| compound | space group | system | functional | 50% thermal conductivity accumulation frequency [cm^-1] | 90% thermal conductivity accumulation frequency [cm^-1] |
|---|---|---|---|---|---|
| BiNiSbO6 | No. 102 | T = 300 K | r2SCAN+U | 68 | 152 |
| Rb2HgO2 | No. 139 | T = 300 K | DFT-r2SCAN | 39 | 85 |
| Cd2TeS | No. 160 | T = 300 K | r2SCAN+rVV10 | 28 | 70 |
| InGeAsS | No. 156 | T = 300 K | r2SCAN+rVV10 | 58 | 106 |
| Sr9Cu2Zn4O14 | C2/m | at 300 K | DFT-r2SCAN | 52 | 134 |
| AuIn3O6 | P-1 | at 600 K | DFT-r2SCAN | 59 | 196 |
| Ba2Si3O8 | P21/c | at 600 K | DFT-r2SCAN | 57 | 601 |
| MgTe | No. 59 | T = 300 K | r2SCAN+rVV10 | 36 | 90 |